With r²SCAN, we obtain for ZnBeSe$_2$ (space group Cm, monoclinic) (300 K) a phonon frequency below which 50% of the heat is carried for a grain size of 100 nm of 71 cm^-1 and a phonon frequency below which 90% of the heat is carried for a grain size of 100 nm of 161 cm^-1.